crystal	space group	case	theory	remark	result
Rb2Pu3O14Se2	P-1	-	DFT-r2SCAN	-	me* (DOS) 13 m_e; conduction-band effective DOS at 300 K 1.2e+21 per cm³; CB1–CB2 separation within the CBM spin channel 0.21 eV; energy separation to the opposite-spin conduction band minimum 0.44 eV; mh 7.6 m_e; valence band DOS mass 5.3 m_e
Ra3BaF8	Pm-3m	-	DFT-HSE06	-	calculated Eg 7.99 eV
GeTa2O6	Cc	-	DFT-r2SCAN	-	EFG tensor eigenvalue Vzz for Ge -16.7 ×10²¹ V/m²; EFG asymmetry (Ge) 0.27; magnitude of CQ(Ge) 79.1 MHz; highest ν_NQR(Ge) 13.1 MHz
In4SSe	C2/m	under biaxial strain of +1% in the (001) plane	PET-OMAD-S (machine-learned potential)	without LO-TO splitting	highest Γ-point phonon frequency 175 1/cm
Co3Rb2Se4	Fmmm	-	r2SCAN+rVV10	-	4p orbital population per Rb atom (occupied states) 6.0; normalized first moment of the occupied Rb 4p projected density of states about the VBM -11.40 eV; 3d orbital population per Co atom (occupied states) 7.8; normalized first moment of the occupied Co 3d projected density of states about the VBM -1.32 eV; 4p orbital population per Se atom (occupied states) 4.7; normalized first moment of the occupied Se 4p projected density of states about the VBM -3.39 eV
Pd2NiSb4	C2/m	recoil-free γ-ray resonance absorption by antimony-121	DFT-r2SCAN	-	average Mössbauer isomer shift (IS) referenced to InSb -0.96 mm/s
Zr2Hf2O	C2/m	-	DFT-PBEsol	-	formation energy from the elements -1.15 eV/atom
HfFe2Ge	Fm-3m	-	DFT-r2SCAN	-	mean phonon frequency 208 1/cm; first-moment Debye temperature 398 K; largest gap in the phonon spectrum 0 1/cm; ZPE 38.6 meV/atom; isochoric specific heat capacity (298 K) 0.252 kJ/(kg K)